Compound	Space group	System	Method	Formation energy from the elements [eV atom⁻¹]	expt.
Fe15Ni	No. 221	-	r2SCAN	-0.03	-
Sm2Dy3Ge4	No. 14	-	r2SCAN	-1.01	-
Hf15SiO32	No. 1	-	r2SCAN	-3.71	-
LaMnNi2	No. 166	-	r2SCAN	-0.23	-
YTh2P3	No. 71	-	r2SCAN	-1.78	-
Rb3PuCl7	No. 8	-	r²SCAN+rVV10	-2.23	-
Co2Rh3Al4	Pmmm	-	PBEsol	-0.26	-
In3PaBr7	No. 8	-	r²SCAN+rVV10	-1.14	-
zinc-blende AlP	No. 216	-	revPBE	-0.63	formation enthalpy = -39.3 kcal/mol (298 K)
Mg2Ni3Si	R-3m	-	PET-OMat-S (machine-learned potential)	-0.46	-
La6PtSe3S2	No. 12	-	r²SCAN+rVV10	-2.15	-
BaSb2O6	No. 162	-	r2SCAN	-2.08	-
Li2SnI4	No. 1	P1 configuration, 38% heteroatomic pairs	PBEsol	-1.06	-
TaZnGe2	P4/nmm	-	r²SCAN+SOC	0.02	-
Sc12MgCo5	Immm	-	r2SCAN	-0.14	-
CmMnPO	No. 129	-	r2SCAN	-2.09	-